Simulation summary

K₂PtTe₂ in Cmc2₁ / SevenNet-0 (machine-learned potential) / conventional cell volume (Z = 4): 698.5 Å³
Ba₃HoCr₄(PO₄)₈ in C2 / r²SCAN+U / conventional cell volume: 1246 Å³ / number of formula units Z: 2
Y₅Sn₄ in Pnma / GGA-PBEsol / volume of the conventional unit cell (Z = 4): 979.2 Å³
CdInPuCl6 in P-31c / r²SCAN+U / cell volume: 578.9 Å³ / number of formula units Z: 2
PrLuSe₃ in Cmcm / GGA-PBEsol / volume of the conventional unit cell: 501.0 Å³ / number of formula units Z: 4 / volume per atom: 25.05 Å³
Ca4PtAu in P4/mmm / r²SCAN+D3(BJ) / volume of the unit cell: 172.3 Å³ / number of atoms in the cell: 6
TlBiS₂ in R3m / r²SCAN / conventional cell volume (hexagonal axes): 331.4 Å³ / number of atoms in the cell: 12 / volume per atom: 27.62 Å³
Rh2BiSb in P21/m / r²SCAN+D4 / volume of the conventional unit cell (8 atoms): 155.1 Å³
MgSnPAs in Cc / HSE / conventional cell volume: 418.7 Å³ / number of formula units Z: 4
La2ScPd4Al3 in P-4m2 / r²SCAN / unit cell volume (10 atoms): 204.8 Å³ / volume per atom: 20.48 Å³
Li₂SiO₃ in Cmc2₁ / GGA-PBEsol / unit cell volume: 235.9 Å³ / number of formula units Z: 4
BaCaCeO₄ in Pmc2₁ / r²SCAN / conventional cell volume: 232.1 Å³ / number of formula units Z: 2